DFT results

Within r2SCAN+rVV10, ZrSe2 (R-3m) is found to have a one-dimensional rms displacement of Zr atoms at 298 K of 0.110 Å and a one-dimensional rms displacement of Se atoms at 298 K of 0.102 Å.